Simulation summary

Calculations on CuCl2 in P4/mmm with LDA yield a unit cell volume (Z = 1) of 67.62 Å³.
With HSE06, we obtain for GaMg2AgTe4 in I-4 a unit-cell volume (16 atoms) of 517.1 Å³.
With r²SCAN+rVV10, we obtain for PaOF3 in Cmcm a cell volume V (Z = 4) of 306.0 Å³.
With PBE, we obtain for hexagonal close-packed Ni a volume of the conventional unit cell (2 atoms) of 21.83 Å³.
Calculations on AgCuMg2Cs2Se4 in C2/m with WC yield a unit cell volume of 567.2 Å³ and a number of atoms in the cell of 20.
With r²SCAN+rVV10, we obtain for defect chalcopyrite Al2HgS4 a unit cell volume of 312.3 Å³ and a number of atoms in the cell of 14.
Calculations on MoTiN2 in P-6m2 with PBE yield a cell volume of 39.78 Å³ and a number of formula units Z of 1.
Calculations on Pt2ZnSe3 in P-3m1 with r2SCAN yield a cell volume V (12 atoms) of 237.4 Å³.
With r²SCANh, we obtain for Ga2Be15Zn7Te24 in P1 a unit cell volume (Z = 1) of 1192 Å³.
Calculations on MgCdZn4O6 in Cm with PBEsol yield a conventional cell volume (Z = 2) of 300.0 Å³.
Calculations on CuSe2S7 in C2 with PBE yield a volume of the conventional unit cell of 1500 Å³ and a number of atoms in the cell of 40.
Calculations on NiPt2TiSi4 in Pm with PBEsol yield a conventional cell volume of 115.7 Å³ and a number of atoms in the cell of 8.